Computed values

| formula | space group | method | result |
|---|---|---|---|
| Cs₂CuO₂ | Ibam | r²SCAN | cell volume V (Z = 4) 460.2 Å³ |
| Sr₂NH | R3m | PET-MAD-S 1.6+D3(BJ) (machine-learned potential) | unit cell volume (hexagonal axes, Z = 3) 234.3 Å³ |